First-principles data

- RbNiPF6 (space group P3): DFT (PBEsol) (remark: another spin order may be lower) total magnetic moment per formula unit 2.00 μB
- orthorhombic Li2MgH4 (space group Imma): r2SCAN+rVV10 total magnetic moment per formula unit 0.00 μB
- cubic Ra4Nb3VO12 (space group Im-3m): r2SCAN+U net moment per formula unit 2.0 μB
- triclinic rhenium ditelluride (space group P-1): rev-vdW-DF2 total magnetization 0.00 μB per formula unit
- rhombohedral Bi3Se4 (space group R-3m): r2SCAN+rVV10 magnetic moment 0.00 μB per formula unit
- Cr3NiP4 (space group P-1): DFT (PBEsol) (remark: not the ground state) total magnetic moment 1.82 μB per formula unit
- cubic lanthanum orthochromite: DFT (PBEsol) (remark: not the ground state) total magnetic moment 2.99 μB/formula unit
- tetragonal Fe2CoGe (space group P4/mmm): r2SCAN meta-GGA total spin moment 7.29 μB per formula unit
- orthorhombic Nb3Cu2Pb2 (space group Cmmm): r2SCAN meta-GGA net magnetic moment 0.00 μB/formula unit
- monoclinic Ni3Sn4 (space group C2/m): r2SCAN meta-GGA magnetic moment 0.00 μB/formula unit
- MoTe2 (space group P21/m): r2SCAN+rVV10 magnetic moment 0.00 μB/formula unit
- tetragonal LiSiC2 (space group P-4n2): r2SCAN meta-GGA magnetic moment 0.00 μB/formula unit
- orthorhombic CaAl2Se4 (space group Cccm): r2SCAN meta-GGA M_tot per f.u. 0.00 μB
- monoclinic TlCu3Se2 (space group C2/m): r2SCAN+rVV10 total spin moment per formula unit 0.00 μB
- franklinite (zinc iron oxide): r2SCAN meta-GGA magnetic moment 0.00 μB/formula unit
- monoclinic Rb2CdI4 (space group P21/m): r2SCAN+rVV10 net moment 0.00 μB/formula unit